DFT results

Task: estimate the DFT-LDA result for rhombohedral BiSc₃S₂Te₄ [#160].
Answer: unit-cell volume (hexagonal axes) 795.8 Å³ and number of atoms in the cell 30

Task: estimate the GGA-PBEsol result for orthorhombic iridium silicide Ir₂Si [#62].
Answer: unit-cell volume 160.1 Å³ and number of atoms in the cell 12

Q: What does r²SCAN give for orthorhombic uranium ruthenium germanide URuGe [#62]?
A: The cell volume (Z = 4) is 225.2 Å³.

Q: What does r²SCAN give for orthorhombic intermetallic Ba₂Pt₄In₃ [#64]?
A: The conventional cell volume is 823.7 Å³ and the number of formula units Z is 4.

Q: What does r²SCAN give for rhombohedral lanthanum gold carbide LaAu₃C₃ [#166]?
A: The cell volume V (hexagonal axes, 42 atoms) is 725.8 Å³ and the volume per atom is 17.28 Å³.

Task: estimate the r²SCAN result for monoclinic barium niobium oxide BaNb₃O₈ [#12].
Answer: unit cell volume (24 atoms) 419.8 Å³

Q: What does r²SCAN give for monoclinic Cu₂CdSnSSe₃ [#8]?
A: The unit cell volume is 378.7 Å³ and the number of atoms in the cell is 16.

Q: What does r²SCAN give for zinc-blende AlP?
A: The volume of the conventional unit cell is 164.8 Å³ and the number of atoms in the cell is 8.

Q: What does r²SCAN give for Mo6ReIr [Pm-3]?
A: The cell volume V (Z = 1) is 123.4 Å³.

Q: What does GGA-PBEsol give for orthorhombic ordered Hf₀.₅Zr₀.₅N [#38]?
A: The unit-cell volume is 92.71 Å³, the number of atoms in the cell is 8 and the volume per atom is 11.59 Å³.

Q: What does MACE-MPA-0 (machine-learned potential) give for monoclinic intermetallic In₂GaBi₃ [#10] (remark: doubtful)?
A: The unit-cell volume is 175.5 Å³ and the number of atoms in the cell is 6.

Q: What does HSE give for Hf2PdAl3 [R-3m]?
A: The volume of the conventional unit cell (hexagonal axes) is 305.8 Å³, the number of atoms in the cell is 18 and the volume per atom is 16.99 Å³.

Task: estimate the HSE result for Sc2GaAlN4 [P4/mmm].
Answer: volume of the unit cell 81.98 Å³ and number of formula units Z 1

Q: What does rVV10 give for triclinic TlVOBr₃Cl [#1]?
A: The unit cell volume is 175.8 Å³ and the number of atoms in the cell is 7.

Task: estimate the r²SCAN result for monoclinic Rb₂Ba₂ZrSb₂Te₂ [#15].
Answer: volume of the unit cell 1707 Å³, number of formula units Z 4 and volume per atom 47.43 Å³

Q: What does GGA-PBEsol give for Pd2CoCuIn8 [I4/mmm]?
A: The cell volume (Z = 2) is 492.9 Å³.